DFT results

SmPO4 in P21/c (at 600 K) was studied in DFT (r2SCAN), where its cubic anharmonicity of the forces at classical thermal amplitudes as a percentage of the harmonic term equals 18, its four-phonon scattering as a percentage of all scattering of heat-carrying phonons equals 15 and its tunnelling contribution as a percentage of thermal conductivity equals 25. Within r²SCAN+U, CrO4Sb in Cmmm, no. 65 (at a temperature of 600 K) is found to have a cubic anharmonicity of the forces at classical thermal amplitudes as a percentage of the harmonic term of 18, a four-phonon scattering as a percentage of all scattering of heat-carrying phonons of 7 and a tunnelling contribution as a percentage of thermal conductivity of 1. BrIRh2Te2 in Cm, no. 8 (at a temperature of 300 K) was studied in r²SCAN+rVV10, where its cubic anharmonicity of the forces at classical thermal amplitudes as a percentage of the harmonic term equals 17, its four-phonon scattering as a percentage of all scattering of heat-carrying phonons equals 4 and its tunnelling contribution as a percentage of thermal conductivity equals 1. the scandium aluminum oxide ScAlO3 in R-3, no. 148 (at a temperature of 600 K) was studied in DFT (r2SCAN), where its cubic anharmonicity of the forces at classical thermal amplitudes as a percentage of the harmonic term equals 17, its four-phonon scattering as a percentage of all scattering of heat-carrying phonons equals 7 and its tunnelling contribution as a percentage of thermal conductivity equals 14. CePtBi in F-43m (at 300 K) was studied in r²SCAN+rVV10, where its cubic anharmonicity of the forces at classical thermal amplitudes as a percentage of the harmonic term equals 17, its four-phonon scattering as a percentage of all scattering of heat-carrying phonons equals 12 and its tunnelling contribution as a percentage of thermal conductivity equals 1. O7P2Ru in P-1, no. 2 (at a temperature of 600 K) was studied in DFT (r2SCAN), where its cubic anharmonicity of the forces at classical thermal amplitudes as a percentage of the harmonic term equals 18, its four-phonon scattering as a percentage of all scattering of heat-carrying phonons equals 25 and its tunnelling contribution as a percentage of thermal conductivity equals 14. Ca5N2Se2 in C2/m, no. 12 (at a temperature of 300 K) was studied in DFT (r2SCAN), where its cubic anharmonicity of the forces at classical thermal amplitudes as a percentage of the harmonic term equals 16, its four-phonon scattering as a percentage of all scattering of heat-carrying phonons equals 18 and its tunnelling contribution as a percentage of thermal conductivity equals 18. Ba2MnNbO6 in I4/mmm (at 300 K) was studied in r²SCAN+U, where its cubic anharmonicity of the forces at classical thermal amplitudes as a percentage of the harmonic term equals 15, its four-phonon scattering as a percentage of all scattering of heat-carrying phonons equals 7 and its tunnelling contribution as a percentage of thermal conductivity equals 5.